Calculated properties

Formula; Space group; System; Method; Result; lab value
Nb4CN; Cmmm; -; r2SCAN+D3(BJ)-ATM; average volume per atom 14 Å³ per atom; -
MgHg4Se5; I-4m2; -; r2SCAN+rVV10; "modulus of rigidity 13.1 GPa; modulus of elasticity in tension 36.2 GPa; negative ratio of transverse to axial strain 0.38; density 7.15 g/cm3; bulk modulus under hydrostatic loading 50.3 GPa; AU 1.7"; -
2H-Ce2Ni7; -; -; r²SCAN; total magnetic moment per atom 0.0 μB/atom; saturation moment per atom 0.0289 μB (probably not fully saturated)
defect chalcopyrite CdGa2Te4; I-4; holes; r2SCAN + SOC; "peak τ-scaled power factor σS²/τ at 300 K 6.2 ×10¹⁰ W/(m K² s); peak τ-scaled power factor σS²/τ at 600 K 20 ×10¹⁰ W/(m K² s); peak τ-scaled power factor σS²/τ at 900 K 36 ×10¹⁰ W/(m K² s)"; -